HISS gives Cu$_{3}$SbSe$_{4}$ in I$\bar{4}$2m, no. 121 (single point on the r2SCAN geometry) a calculated smallest direct gap of 0.28 eV. In experiments on it, the band gap is 0.31 eV (298 K).

hybrid DFT (HSE06) gives the (Va$_\text{Ge}$–Va$_\text{Ge}$) defect complex in zinc-blende Si$_{0.5}$Ge$_{0.5}$ (ordered alloy structure) (remark: v_Ge–v_Ge(+1) can rearrange into a lower defect; v_Ge–v_Ge(0) can rearrange into a lower defect; at or just beyond a band edge in HSE06) a (+/0) thermodynamic transition level above the valence band edge of -0.02 eV and a (+/0) thermodynamic transition level below the conduction band edge of 1.11 eV.

WC predicts that K$_{2}$AgSb in Cmcm, no. 63 (under uniaxial strain of -0.75% in the [100] direction) has a calculated minimum vertical band gap of 1.350 eV.

PET-MAD-S 1.6 (machine-learned potential) gives MgCd$_{2}$SSe$_{2}$ in Immm, no. 71 a wavenumber of the lowest-lying optical phonon at the Brillouin zone centre (negative if imaginary) of 67.77 cm^-1.

DFT (r2SCAN) gives Ga4O3 in Pnnm a net magnetic moment μ of 0.00 μB/atom.

PET-OMAD-S (machine-learned potential) predicts that RbLiGa$_{2}$S$_{4}$ in I$\bar{4}$, no. 82 (ε$_{biax}$ = +2% in the (100) plane) has an elastic strain energy of 2.875 meV atom⁻¹ and a mean in-plane normal stress in the tension-positive convention of 0.952 GPa.

DFT-PBEsol gives LaTaN$_{2}$Se in P4mm, no. 99 (remark: doubtful) a static dielectric constant κ of 53.7.

DFT (r2SCAN) predicts that Zn$_{3}$FeCr$_{8}$S$_{16}$ in R3m, no. 160 (temp. 300 K) has an upper cut-off frequency enclosing 50% of the integrated spectral thermal conductivity κ(ω) of 67 cm^-1 and an upper cut-off frequency enclosing 90% of the integrated spectral thermal conductivity κ(ω) of 121 cm^-1.